| Compound | Space group | Functional | Result |
|---|---|---|---|
| tetragonal ordered Mg0.4Cd0.6Se0.4Te0.6 | No. 119 | r²SCAN | average volume per atom 32.0 Å3/atom |
| monoclinic FeNi3Rh2 | No. 12 | HSE06 | theoretical band gap 0.00 eV |